Q: What does DFT-r2SCAN give for the (110) surface of TaZnAl (Amm2)?
A: The E_surf is 2.2 J/m².

Task: estimate the DFT-r2SCAN result for DyRuAsO (P4/nmm).
Answer: a-axis resistivity at room temperature 19 μΩ cm and c-axis resistivity at room temperature 1600 μΩ cm

Q: What does r2SCAN+U shifted to the HSE06 gap give for triclinic Li4CrW2SbO12 (P1, No. 1)?
A: The long-wavelength refractive index is 2.19, the high-frequency dielectric constant is 4.79, the 589 nm refractive index is 2.27, the long-wavelength birefringence is 0.051, the Δn at 589 nm is 0.063 and the reciprocal dispersive power is 19.

Task: estimate the r2SCAN+U result for monoclinic Ag2Ni2RhO6 (C2/m, No. 12).
Answer: B/G ratio 3.98, longitudinal speed of sound 4.76 km s⁻¹, shear wave velocity 2.06 km s⁻¹, average sound velocity 2.33 km s⁻¹, Debye characteristic temperature 298 K and lower limit of lattice thermal conductivity 0.91 W/m·K

Q: What does r2SCAN+D3(BJ) give for monoclinic SnPt2S2Te2Se2 (Cm, No. 8)?
A: The frequency of the highest optical mode at Γ in the computed cell is 296.5 cm⁻¹ and the mixing enthalpy with respect to C2/m SnPt2S2Se4 and C2/m SnPt2S2Te4 is 9.839 meV atom⁻¹.

Q: What does HSE06 with spin–orbit coupling give for holes in the valence band of orthorhombic NbRhSi (Pnma, No. 62)?
A: The (PF/τ)_max (300 K) is 0.77 ×10¹⁰ W/(m K² s), the (PF/τ)_max (600 K) is 1.6 ×10¹⁰ W/(m K² s) and the (PF/τ)_max (900 K) is 2.9 ×10¹⁰ W/(m K² s).

Q: What does DFT-PBEsol give for monoclinic InGa4NAs4 (Cm, No. 8) (remark: without LO-TO splitting)?
A: The top zone-centre optical mode is 551 cm⁻¹.

Q: What does DFT-r2SCAN give for orthorhombic NdZn2 (Imma, No. 74)?
A: The NN Zn–Zn separation is 2.60 Å and the shortest Nd–Zn bond length is 3.10 Å.

Q: What does r2SCAN with HSE06 band edges give for Dy on Ge's site in Dy3AgGeS7 (P63) (remark: further charges may be stable; 4f levels left out)?
A: The (+1/−1) defect level above the top of the valence band is 0.36 eV and the (+1/−1) defect level below the bottom of the conduction band is 2.56 eV.

Q: What does r2SCAN+SOC give for rhombohedral SnZn3Se3Te (R3m, No. 160) (remark: doubtful: it includes the strain energy of another functional's geometry)?
A: The ΔHf is -0.6 eV per atom.

Task: estimate the PBEsol, with the gap widened to HSE06's result for orthorhombic TlInF6 (Pmn2_1, No. 31) (carriers: electrons).
Answer: electronic dielectric constant with a scissor shift to the HSE06 band gap 3.0 and static dielectric constant ε0 with a scissor correction to the HSE06 gap 12.6

Q: What does r2SCAN shifted to the HSE06 gap with spin–orbit coupling give for monoclinic ordered Cs0.5Rb1.5MgPb (Pm, No. 6)?
A: The long-wavelength refractive index is 3.65, the high-frequency dielectric constant is 13.3, the 589 nm refractive index is 2.60, the long-wavelength birefringence is 0.736, the Δn at 589 nm is 0.830 and the direct absorption edge (α = 1 μm⁻¹) is 0.49 eV.

Task: estimate the DFT-r2SCAN result for YbCmV2O8 (I-4m2).
Answer: magnitude of the Yb spin magnetic moment with spin-orbit coupling 0.80 μ_B, absolute local spin moment on curium including SOC 6.14 μ_B and net spin magnetisation including spin-orbit coupling 5.93 μB per formula unit

Q: What does r2SCAN+rVV10 give for monoclinic ordered Mg0.5Hg0.5Se (Cm, No. 8)?
A: The energy spacing of the two uppermost valence bands is 0.04 eV.

Q: What does DFT-HSE06 give for P in place of Ge or Si at the interface of SiO2 on Si0.75Ge0.25(001) (1.66×10¹⁴ per cm²) (remark: a nearly equal site gives another shift; energies inside the oxide are probably several eV too high; an idealized interface; this method failed its lab check)?
A: The energy change on moving the impurity from the main interface site to the Ge site in the bulk of Si0.75Ge0.25 is 0.04 eV, the E_rel (Si site, Si0.75Ge0.25 atomic layer 2, main interface site = 0) is 0.00 eV, the E_rel (Ge site, Si0.75Ge0.25 atomic layer 2, main interface site = 0) is -0.01 eV and the energy change on moving the impurity from the main interface site to the Si site in the bulk of SiO2 is 4.37 eV.

Task: estimate the DFT-r2SCAN result for brannerite-type CdV2O6.
Answer: cadmium phonon band centre 123 cm⁻¹, vanadium phonon band centre 367 cm⁻¹ and oxygen phonon band centre 440 cm⁻¹